Hole transport in SrSnSiS4 (P2_1/m, #11) was studied in r2SCAN + SOC, where its S at carrier concentration 1e+18 cm⁻³ and T = 600 K equals 676 μV K⁻¹, its S at carrier concentration 1e+19 cm⁻³ and T = 600 K equals 479 μV K⁻¹, its S at carrier concentration 1e+20 cm⁻³ and T = 600 K equals 288 μV K⁻¹ and its S at carrier concentration 1e+21 cm⁻³ and T = 600 K equals 132 μV K⁻¹.

Negative charge carriers (e⁻) in SiO2 (C222_1, #20) was studied in HSE06 + SOC, where its S at carrier concentration 1e+18 cm⁻³ and T = 600 K equals -506 μV K⁻¹, its S at carrier concentration 1e+19 cm⁻³ and T = 600 K equals -310 μV K⁻¹ and its S at carrier concentration 1e+20 cm⁻³ and T = 600 K equals -133 μV K⁻¹.

Negative charge carriers (e⁻) in CuAlTeSe (I2_12_12_1, #24) was studied in HSE06 + SOC, where its S at carrier concentration 1e+18 cm⁻³ and T = 600 K equals -375 μV K⁻¹, its S at carrier concentration 1e+19 cm⁻³ and T = 600 K equals -190 μV K⁻¹ and its S at carrier concentration 1e+20 cm⁻³ and T = 600 K equals -66 μV K⁻¹.

Negative charge carriers (e⁻) in Mg2Ir5B2As (P4/mbm, #127) was studied in r2SCAN + SOC (remark: The undoped crystal's own electrons and holes change the coefficient by 10 μV/K or more up to 10²¹ per cm³ at 300 K, up to 10²¹ at 600 K and up to 10²¹ at 900 K, and the second set's often at heavier doping and lower temperature too. Those values hang on the overlap, and on giving electrons and holes the same relaxation time. r2SCAN can close a real gap), where its S at carrier concentration 1e+18 cm⁻³ and T = 600 K equals -5 μV K⁻¹, its S at carrier concentration 1e+19 cm⁻³ and T = 600 K equals -5 μV K⁻¹, its S at carrier concentration 1e+20 cm⁻³ and T = 600 K equals -5 μV K⁻¹ and its S at carrier concentration 1e+21 cm⁻³ and T = 600 K equals -4 μV K⁻¹.